Computed values

SnRuS in Pmn2$_1$, No. 31 | r²SCAN | unit-cell volume 108.6 Å³ | number of atoms in the cell 6
K3VSe4 in I-43m | GGA-PBEsol | unit cell volume 481.5 Å³ | number of formula units Z 2
AlSb | SevenNet-0 (machine-learned potential) | unit-cell volume (8 atoms) 241.9 Å³
Re$_2$Al in I4/mmm, No. 139 | r²SCAN | cell volume V 85.14 Å³ | number of atoms in the cell 6
TiTa in R-3m | PET-OMAD-S (machine-learned potential) | volume of the conventional unit cell (hexagonal axes) 104.2 Å³ | number of formula units Z 3
delafossite PdCoO2 in R-3m | LDA | cell volume (hexagonal axes, 12 atoms) 117.8 Å³
InGaO$_3$ in R3c, No. 161 | GGA-PBEsol | conventional cell volume (hexagonal axes) 336.5 Å³ | number of formula units Z 6 | volume per atom 11.22 Å³
TaVC$_2$ in R$\bar{3}$m, No. 166 | r²SCAN | unit cell volume (hexagonal axes, 12 atoms) 121.6 Å³
Sr$_3$Mg$_2$Au$_3$Sn in Amm2, No. 38 | r²SCAN | unit cell volume (Z = 2) 475.7 Å³
Ru2MoSb in I4/mmm | r²SCAN | conventional cell volume (Z = 2) 124.6 Å³
SrLaNiO$_4$ in Cmcm, No. 63 | PET-OMat-S (machine-learned potential) | cell volume (28 atoms) 373.0 Å³
NiZnSiO$_4$ in Pnma, No. 62 | PBE+U | volume of the unit cell 299.9 Å³ | number of formula units Z 4 | volume per atom 10.71 Å³
InSnTaS6 in P312 | r²SCAN | volume of the conventional unit cell (Z = 1) 215.2 Å³
Y$_2$Pt$_9$Bi in P4/mmm, No. 123 | r²SCAN | unit cell volume (12 atoms) 207.8 Å³ | volume per atom 17.32 Å³
SrIrCl6 in C2/m | r2SCAN+rVV10 | unit cell volume 396.2 Å³ | number of formula units Z 2
Cs$_2$PbF$_2$Cl$_4$ in I4/mmm, No. 139 | GGA-PBEsol | volume of the unit cell (Z = 2) 523.7 Å³ | volume per atom 29.09 Å³